Within r2SCAN, WCoB (space group Pnma) is found to have a total magnetic moment of 0.00 μB/formula unit.
Within r2SCAN+rVV10, RbSmGeSe4 (space group P212121) (remark: 4f moments left out) is found to have a total magnetic moment of 0.00 μB/formula unit.
C1 Li1 Se1 Y1 (space group P2$_1$/c, #14) was studied in r2SCAN+rVV10, where its total magnetic moment equals 0.00 μB/formula unit.
Cu1 Mg1 O4 Pd1 (space group Imma, #74) was studied in r2SCAN, where its total magnetic moment equals 0.00 μB/formula unit.
Within r2SCAN, Nb3BeC (space group Cmcm) is found to have a total magnetic moment of 0.00 μB/formula unit.
Re4 Si2 Tb1 (space group Cmmm, #65) was studied in r2SCAN (remark: 4f moments left out), where its total magnetic moment equals 0.00 μB/formula unit.
Within r2SCAN, Cu2 Rb1 Te4 V1 (space group Ama2, #40) is found to have a total magnetic moment of 0.00 μB/formula unit.
Ba2 Pd1 Te1 (space group R$\bar{3}$m, #166) was studied in r2SCAN+rVV10, where its total magnetic moment equals 0.00 μB/formula unit.